First-principles data

r2SCAN+rVV10 with HSE06 band edges gives iodine replacing selenium (I_Se) in 2H β-GaSe a number of unpaired spins in charge state +1 of 0.00, a number of unpaired spins in charge state 0 of 1 and a number of unpaired spins in charge state -1 of 0.00.

r2SCAN predicts that Ba2CaPt7B2 (R-3m) has a Ca quadrupolar coupling constant CQ (absolute value) of 3.75 MHz, a highest Ca NQR frequency of 0.803 MHz and an EFG asymmetry (B) of 0.00.

r2SCAN predicts that FeCoNi4 (C2/m) (on the lattice of FePdNi4) has a density of electronic states g(E) within roughly 0.2 eV on either side of the Fermi level of 0.793 states/eV per atom, a spin polarisation of the electronic states near the Fermi level of -63.71 % and a largest on-site spin moment of 3.096 Bohr magnetons.

r2SCAN + spin-orbit coupling gives ordered Mg₀.₂₅Hg₀.₇₅Te (I4̄2m, tetragonal) a split-off energy Δso of 0.76 eV, a magnitude of the valence-band spin splitting of 0.00 meV, a conduction-band spin splitting of 0.00 meV and a linear spin-splitting coefficient of the conduction band of 0.11 eV Å.

r2SCAN+U predicts that Li₈Mn₂O₁₁Pa₂ (P1, triclinic) has an elastic modulus c24 of 4.2 GPa, an elastic modulus c25 of -8.1 GPa, an elastic modulus c26 of -25.2 GPa, an elastic modulus c34 of -6.0 GPa, an elastic modulus c35 of -13.5 GPa and an elastic modulus c36 of 10.1 GPa.

r2SCAN+rVV10 gives ordered Ga₀.₈Al₀.₂Sb (R3m, rhombohedral) an electron occupation of the 4s subshell per gallium atom of 1.1, a DOS-weighted average of E − E_VBM over occupied Ga 4s states of -6.97 eV, an electron occupation of the 4p subshell per gallium atom of 2.0, an electron occupation of the 3p subshell per aluminum atom of 1.9, an electron occupation of the 5s subshell per antimony atom of 1.4 and a DOS-weighted average of E − E_VBM over occupied Sb 5s states of -9.66 eV.

r2SCAN gives rock-salt AgCl (Fm-3m) a formation energy relative to the convex hull of 0.0 meV per atom, a crystal binding energy relative to isolated atoms of 2.73 eV atom⁻¹ and a density of 5.58 g/cm^3. As measured, AgCl (Fm-3m) has a cohesive energy of 545 kJ/mol (heats of formation) and a density of 5.56 g/cm³ (single crystal, 293 K).

r2SCAN gives PtRhSn₂ (Pmc2₁, orthorhombic) a volume-normalized absorption cross section of a small nanosphere in water (400–700 nm) of 13 μm²/μm³ and a volume-normalized absorption cross section of a small nanosphere in water (700–1350 nm) of 4.2 μm²/μm³.

r2SCAN predicts that CaGa₄O₇ (C2/c, monoclinic) has a K0 of 114 GPa.

r2SCAN predicts that GaSc₂ (P6₃/mmc, hexagonal) has a L* (CIELAB colour) of 74, a color coordinate a* of 2, a b* of 6 and a chroma C* of 6.

r2SCAN with HSE06 band edges predicts that Mo on V's site in zircon-type LuVO4 (I41/amd) (remark: further charges may be stable) has a zero-phonon line (ZPL) for hole capture at q = 0 of 3.63 eV, a Franck–Condon shift for hole capture at charge 0 of 1.04 eV, a mean phonon energy of the q → q + 1 hole-capture transition with q = 0 of 77 meV, a Huang–Rhys factor (lower bound) for hole capture in the 0 charge state of 13.5, a classical nonradiative hole-trapping barrier (defect charge 0 before capture) of 1.63 eV and a PL peak position for radiative hole capture by the 0 charge state of 2.60 eV.

PET-OMat-S (machine-learned potential) predicts that MgK2SiSe4 (I-42m) has a ΔHf of -0.9 eV atom⁻¹.

HSE06 + spin-orbit coupling predicts that electrons in CdSeO4·H2O (P21/c) has a Seebeck coefficient (1e+18 cm⁻³ doping, 300 K) of -386 μV/K, a Seebeck coefficient (1e+19 cm⁻³ doping, 300 K) of -197 μV/K and a Seebeck coefficient (1e+20 cm⁻³ doping, 300 K) of -60 μV/K.

r2SCAN with HSE06 band edges gives a fluorine monovacancy (V_F) in AlBBaF₂O₃ (P6̄2c, hexagonal) (under the most favorable growth conditions for the defect) (remark: further charges may be stable) a defect formation energy ΔHD,q (q = +1, EF = EV) of -4.18 eV, a defect formation energy ΔHD,q (q = 0, EF = EV) of 1.84 eV and a defect formation energy ΔHD,q (q = -1, EF = EV) of 8.28 eV.

r2SCAN + spin-orbit coupling predicts that BiCuMo2O8 (P1) (remark: The undoped crystal's own electrons and holes change the coefficient by 10 μV/K or more up to 10¹⁸ per cm³ at 600 K and up to 10²⁰ at 900 K, and the second set's often at heavier doping and lower temperature too. Those values, of which some even have their sign reversed, hang on the gap, and on giving electrons and holes the same relaxation time. r2SCAN usually makes a gap too narrow. HSE06 gives these bands a gap of 1.65 eV; The holes are so heavy that they may hop rather than move in bands, which the calculation assumes) has a largest principal value of the undoped σ/τ tensor at 600 K of 0.0046 ×10¹⁸ per Ω m s, a largest principal value of the undoped σ/τ tensor at 900 K of 0.11 ×10¹⁸ per Ω m s, an undoped electrical conductivity over relaxation time along the second principal axis at 600 K of 0.0030 ×10¹⁸ per Ω m s, an undoped electrical conductivity over relaxation time along the second principal axis at 900 K of 0.072 ×10¹⁸ per Ω m s, an electrical conductivity divided by relaxation time (undoped, third-best conducting axis, 600 K) of 0.0015 ×10¹⁸ per Ω m s and an electrical conductivity divided by relaxation time (undoped, third-best conducting axis, 900 K) of 0.042 ×10¹⁸ per Ω m s.

r2SCAN + spin-orbit coupling predicts that p-type carriers in BrMoTe₄ (P1̄, triclinic) (remark: The undoped crystal's own electrons and holes change the coefficient by 10 μV/K or more up to 10¹⁹ per cm³ at 900 K, and the second set's often at heavier doping and lower temperature too. Those values, of which some even have their sign reversed, hang on the gap, and on giving electrons and holes the same relaxation time. r2SCAN usually makes a gap too narrow. HSE06 gives these bands a gap of 1.29 eV) has a Seebeck coefficient (1e+18 cm⁻³ doping, 300 K) of 592 μV/K, a Seebeck coefficient (1e+19 cm⁻³ doping, 300 K) of 394 μV/K, a Seebeck coefficient (1e+20 cm⁻³ doping, 300 K) of 205 μV/K and a Seebeck coefficient (1e+21 cm⁻³ doping, 300 K) of 52 μV/K.